DFT results

TaMoIr2 (space group #119); DFT-PBEsol; unit cell volume (8 atoms) 121.1 Å³; volume per atom 15.14 Å³
HfNi2N (space group #129); DFT (r2SCAN); unit-cell volume 94.48 Å³; number of formula units Z 2